Computed values

Task: estimate the r2SCAN result for Ca2N [Fd-3m].
Answer: reflectivity for light of wavelength 450 nm 19 %, reflectivity for light of wavelength 550 nm 22 %, reflectivity for light of wavelength 633 nm 14 % and reflectivity for light of wavelength 650 nm 12 %

Task: estimate the r2SCAN result for La6C2NF3 [C2/m, monoclinic].
Answer: reflectivity for light of wavelength 450 nm 19 %, reflectivity for light of wavelength 550 nm 20 %, reflectivity for light of wavelength 633 nm 21 % and reflectivity for light of wavelength 650 nm 23 %

Q: What does r2SCAN+U give for MnNpO4 [Cmmm]?
A: The reflectivity for light of wavelength 450 nm is 23 %, the reflectivity for light of wavelength 550 nm is 18 %, the reflectivity for light of wavelength 633 nm is 19 % and the reflectivity for light of wavelength 650 nm is 19 %.

Task: estimate the r2SCAN+rVV10 result for Ta2IrSe6 [C2/m, monoclinic].
Answer: reflectivity for light of wavelength 450 nm 37 %, reflectivity for light of wavelength 550 nm 33 %, reflectivity for light of wavelength 633 nm 32 % and reflectivity for light of wavelength 650 nm 32 %

Q: What does r2SCAN give for Ti3Ni4P4 [Pm, monoclinic]?
A: The reflectivity for light of wavelength 450 nm is 50 %, the reflectivity for light of wavelength 550 nm is 50 %, the reflectivity for light of wavelength 633 nm is 52 % and the reflectivity for light of wavelength 650 nm is 51 %.

Q: What does r2SCAN give for MgInGa [Amm2]?
A: The reflectivity for light of wavelength 450 nm is 85 %, the reflectivity for light of wavelength 550 nm is 85 %, the reflectivity for light of wavelength 633 nm is 87 % and the reflectivity for light of wavelength 650 nm is 87 %.

Task: estimate the r2SCAN result for ZrPdCuAl [P-6m2].
Answer: reflectivity for light of wavelength 450 nm 44 %, reflectivity for light of wavelength 550 nm 47 %, reflectivity for light of wavelength 633 nm 47 % and reflectivity for light of wavelength 650 nm 47 %

Q: What does r2SCAN give for AgIn3Sn [Fmmm]?
A: The reflectivity for light of wavelength 450 nm is 84 %, the reflectivity for light of wavelength 550 nm is 85 %, the reflectivity for light of wavelength 633 nm is 86 % and the reflectivity for light of wavelength 650 nm is 86 %.